Formula; Space group; Theory; Result
HgMgTe3Zn; P3m1; DFT-PBE; "volume of the conventional unit cell 204.2 Å³; number of atoms in the cell 6"
NiTa2O6; P42/mnm; DFT-PBE; "unit cell volume 208.4 Å³; number of formula units Z 2"
GaLi2O8RhTi2; Cmc21; DFT-r2SCAN; "unit cell volume (56 atoms) 562.2 Å³; volume per atom 10.04 Å³"
KNaCuAs; Ama2; PET-OMat-S (machine-learned potential); "unit cell volume (16 atoms) 402.3 Å³; volume per atom 25.14 Å³"
Zn3InScO6; R3m; DFT-PBE; "volume of the unit cell (hexagonal axes, Z = 3) 426.4 Å³; volume per atom 12.92 Å³"
Ni2P; Pnma; DFT-PBEsol; "conventional cell volume 130.0 Å³; number of formula units Z 4"
AlLaO6PbTi; F-43m; MACE-MPA-0 (machine-learned potential); unit-cell volume (40 atoms) 471.9 Å³
Fe6Sc2TaTi3; I4mm; PET-OMat-S (machine-learned potential); unit cell volume (24 atoms) 331.6 Å³
LiSn4Se4S4; F-43m; DFT-r2SCAN; "volume of the conventional unit cell (52 atoms) 1253 Å³; volume per atom 24.09 Å³"
AlCuLi6; P-6m2; DFT (LDA); conventional cell volume (Z = 1) 120.8 Å³
Cd3S3SeZn; Amm2; DFT-r2SCAN; volume of the unit cell (16 atoms) 395.8 Å³
HfO4Zr; P21/m; vdW-DF-cx; unit cell volume (12 atoms) 133.6 Å³
chalcopyrite CuInTe2; -; DFT-r2SCAN; "unit cell volume 485.1 Å³; number of atoms in the cell 16"
La3GaTe6; Cmc21; DFT-r2SCAN; cell volume (40 atoms) 1461 Å³
In; Im-3m; DFT-PBE; "unit cell volume 55.56 Å³; number of atoms in the cell 2"
Ca2LaNbO6; R3; DFT-PBEsol; unit-cell volume (hexagonal axes, Z = 3) 423.9 Å³
GaRuV; I4mm; DFT-PBEsol; "unit cell volume 79.87 Å³; number of formula units Z 2; volume per atom 13.31 Å³"
BiIn3Se; P21/m; r2SCAN+rVV10; volume of the unit cell (10 atoms) 299.6 Å³
KIn2TiCl6; R3; DFT-PBEsol; "unit-cell volume (hexagonal axes) 864.1 Å³; number of atoms in the cell 30; volume per atom 28.80 Å³"
B4Co5Mg2; Fmmm; DFT-r2SCAN; unit cell volume (44 atoms) 447.5 Å³
Na3Mg2Cd4P5; R-3m; DFT-r2SCAN; unit cell volume (hexagonal axes, Z = 3) 940.0 Å³
AlGa3P2Sb2; Pm; DFT-HSE06; "unit cell volume 194.3 Å³; number of formula units Z 1; volume per atom 24.28 Å³"
sarcopside Fe3O8P2; P21/c; r2SCAN+U; "volume of the conventional unit cell 303.7 Å³; number of atoms in the cell 26; volume per atom 11.68 Å³"
SiSn; R3m; PET-MAD-S 1.6 (machine-learned potential); conventional cell volume (hexagonal axes, 42 atoms) 1151 Å³